Within r²SCAN+SOC, electrons in Si3C (P-4m2) (remark: The undoped crystal's own electrons and holes change the coefficient by 10 μV/K or more up to 10²⁰ per cm³ at 300 K, up to 10²⁰ at 600 K and up to 10²¹ at 900 K, and the second set's often at heavier doping and lower temperature too. Those values, of which some even have their sign reversed, hang on the overlap, and on giving electrons and holes the same relaxation time. r2SCAN can close a real gap. HSE06 gives these bands no gap) is found to have a S at carrier concentration 1e+18 cm⁻³ and T = 900 K of 50 uV/K, a S at carrier concentration 1e+19 cm⁻³ and T = 900 K of 49 uV/K, a S at carrier concentration 1e+20 cm⁻³ and T = 900 K of 37 uV/K and a S at carrier concentration 1e+21 cm⁻³ and T = 900 K of -46 uV/K. Hole transport in inverse perovskite potassium auride oxide was studied in r²SCAN+SOC (remark: The undoped crystal's own electrons and holes change the coefficient by 10 μV/K or more up to 10¹⁹ per cm³ at 600 K and up to 10²⁰ at 900 K, and the second set's often at heavier doping and lower temperature too. Those values, of which some even have their sign reversed, hang on the gap, and on giving electrons and holes the same relaxation time. r2SCAN usually makes a gap too narrow. HSE06 gives these bands a gap of 1.39 eV), where its S at carrier concentration 1e+18 cm⁻³ and T = 900 K equals -238 uV/K, its S at carrier concentration 1e+19 cm⁻³ and T = 900 K equals -112 uV/K, its S at carrier concentration 1e+20 cm⁻³ and T = 900 K equals 420 uV/K and its S at carrier concentration 1e+21 cm⁻³ and T = 900 K equals 284 uV/K. Within HSE06+SOC, hole transport in InSbSe (#8) is found to have a S at carrier concentration 1e+18 cm⁻³ and T = 900 K of 657 uV/K, a S at carrier concentration 1e+19 cm⁻³ and T = 900 K of 460 uV/K, a S at carrier concentration 1e+20 cm⁻³ and T = 900 K of 267 uV/K and a S at carrier concentration 1e+21 cm⁻³ and T = 900 K of 108 uV/K. Within r²SCAN+SOC, hole transport in CaTe3O8 (#15) is found to have a S at carrier concentration 1e+18 cm⁻³ and T = 900 K of 759 uV/K, a S at carrier concentration 1e+19 cm⁻³ and T = 900 K of 560 uV/K, a S at carrier concentration 1e+20 cm⁻³ and T = 900 K of 362 uV/K and a S at carrier concentration 1e+21 cm⁻³ and T = 900 K of 159 uV/K. N-type conduction in BiTeO4 (#5) was studied in HSE06+SOC, where its S at carrier concentration 1e+18 cm⁻³ and T = 900 K equals -692 uV/K, its S at carrier concentration 1e+19 cm⁻³ and T = 900 K equals -494 uV/K, its S at carrier concentration 1e+20 cm⁻³ and T = 900 K equals -301 uV/K and its S at carrier concentration 1e+21 cm⁻³ and T = 900 K equals -128 uV/K. Hole transport in ordered BeSnAs0.5P1.5 (#5) was studied in HSE06+SOC, where its S at carrier concentration 1e+18 cm⁻³ and T = 900 K equals 612 uV/K, its S at carrier concentration 1e+19 cm⁻³ and T = 900 K equals 416 uV/K, its S at carrier concentration 1e+20 cm⁻³ and T = 900 K equals 237 uV/K and its S at carrier concentration 1e+21 cm⁻³ and T = 900 K equals 103 uV/K. Hole transport in sodium orthosilicate (#2) was studied in HSE06+SOC (remark: The holes are so heavy that they may hop rather than move in bands, which the calculation assumes), where its S at carrier concentration 1e+18 cm⁻³ and T = 900 K equals 921 uV/K, its S at carrier concentration 1e+19 cm⁻³ and T = 900 K equals 723 uV/K, its S at carrier concentration 1e+20 cm⁻³ and T = 900 K equals 524 uV/K and its S at carrier concentration 1e+21 cm⁻³ and T = 900 K equals 327 uV/K. Within HSE06+SOC, hole transport in ordered Ga0.5Al0.5P (#115) is found to have a S at carrier concentration 1e+18 cm⁻³ and T = 900 K of 707 uV/K, a S at carrier concentration 1e+19 cm⁻³ and T = 900 K of 509 uV/K, a S at carrier concentration 1e+20 cm⁻³ and T = 900 K of 313 uV/K and a S at carrier concentration 1e+21 cm⁻³ and T = 900 K of 135 uV/K.